Calculated properties

We ran r²SCAN+rVV10 on Ba2Ag2HfSe5 in C2/m and found that its Ag 4d orbital occupancy per atom is 9.9, its centroid of the occupied Ag 4d PDOS (E_VBM = 0) is -3.86 eV, its Ba 5p orbital occupancy per atom is 6.0, its centroid of the occupied Ba 5p PDOS (E_VBM = 0) is -12.86 eV, its Hf 5d orbital occupancy per atom is 2.6 and its Se 4p orbital occupancy per atom is 5.0.
We ran r²SCAN+rVV10 on Cs₂TlYCl₆ in P2₁/c and found that its CBM effective mass is 1.10 mₑ.